1. Ti3Cd2C2 in R-3m, rhombohedral: DFT (r2SCAN) volumetric mass density 6.48 g/cm³, E_compound − E_competing phases -27 meV/atom, cohesive energy per atom 5.19 eV atom⁻¹, D(E_F) 0.32 per eV per atom